We ran r2SCAN on the Ta-Ir-Al compound Ta3Ir4Al (space group P4/mmm) and found that its unit cell volume (Z = 1) is 122.2 Å³.
When SrPtIn6 (space group P4/mmm) is calculated with r2SCAN+rVV10, the unit cell volume is 203.6 Å³, the number of atoms in the cell is 8 and the volume per atom is 25.45 Å³.
We ran r2SCAN on the mercury tantalum oxide HgTaO3 (space group P-31m) and found that its unit cell volume (10 atoms) is 183.0 Å³.
When KY(CO3)2 (space group P-6) is calculated with r2SCANh, the unit cell volume (10 atoms) is 141.4 Å³.
We ran MACE-MPA-0 (machine-learned potential) on Ni3In (space group P63/mmc) and found that its unit cell volume is 104.3 Å³, its number of atoms in the cell is 8 and its volume per atom is 13.04 Å³.
When Pd2Pt2SiGe3 (space group I4mm) is calculated with PET-OMAD-S (machine-learned potential), the unit cell volume is 244.4 Å³, the number of formula units Z is 2 and the volume per atom is 15.28 Å³.
When MgCN2 (space group C2/m) is calculated with rev-vdW-DF2, the unit cell volume (Z = 2) is 87.74 Å³ and the volume per atom is 10.97 Å³.
When Au2ZnGeTe4 (space group I-42m) is calculated with PBEsol, the unit cell volume (Z = 2) is 471.9 Å³.
When Y2Sc5N7 (space group R-3m) is calculated with PBEsol, the unit cell volume (hexagonal axes) is 506.3 Å³, the number of formula units Z is 3 and the volume per atom is 12.06 Å³.
When the scandium hafnium nitride Sc2HfN3 (space group Immm) is calculated with r2SCAN+rVV10, the unit cell volume (12 atoms) is 136.4 Å³.
We ran r2SCAN+rVV10 on the cesium thallium oxide CsTlO2 (space group Pbca) and found that its unit cell volume is 1341 Å³ and its number of formula units Z is 16.
We ran HSE06 on the Ti-Cu-Al compound Ti3Cu2Al (space group P4/mmm) and found that its unit cell volume is 89.10 Å³, its number of atoms in the cell is 6 and its volume per atom is 14.85 Å³.